Calculated properties

1. monoclinic MnGeO₄ in P2/c: Boltzmann equation in r²SCAN (remark: without scattering by spins) highest-to-lowest directional ratio of lattice thermal conductivity κl at 300 K obtained by solving the BTE with r2SCAN force constants 1.21, κ_lat along the lowest-conductivity axis (T = 300 K, BTE, r²SCAN) 27.55 W/(m K), lattice thermal conductivity (κxx + κyy + κzz)/3 at 300 K (r2SCAN, BTE) 29.53 W/(m K), r2SCAN orientationally averaged lattice thermal conductivity κ_lat for 20 nm grains at 300 K 8 W/(m K)
2. rock-salt manganese selenide: Boltzmann equation in r²SCAN (remark: without scattering by spins) highest-to-lowest directional ratio of lattice thermal conductivity κl at 300 K obtained by solving the BTE with r2SCAN force constants 1.00, κ_lat along the lowest-conductivity axis (T = 300 K, BTE, r²SCAN) 4.70 W/(m K), average lattice thermal conductivity at 300 K (r2SCAN) 4.7 W/(m K)